Computed values

According to r2SCAN+rVV10, Bi$_6$GeSe$_{10}$ [R$\bar{3}$m] has an average Bader volume per Ge atom of 18.5 Å³, an average Bader volume per Bi atom of 24.1 Å³ and an average Bader volume per Se atom of 31.6 Å³. At the r2SCAN meta-GGA level, Ni$_8$ZnSi$_2$ [Immm] shows an average Bader volume per Ni atom of 11.2 Å³, an average Bader volume per Zn atom of 10.4 Å³ and an average Bader volume per Si atom of 10.4 Å³. At the r2SCAN meta-GGA level, Mn$_6$Co$_5$Ni [Immm] shows an average Bader volume per Mn atom of 10.6 Å³, an average Bader volume per Co atom of 12.6 Å³ and an average Bader volume per Ni atom of 12.9 Å³. At the r2SCAN+rVV10 level, RbPaTe$_2$Cl [P2$_1$/m] shows an average Bader volume per Rb atom of 29.3 Å³, an average Bader volume per Pa atom of 22.9 Å³, an average Bader volume per Te atom of 49.8 Å³ and an average Bader volume per Cl atom of 37.0 Å³.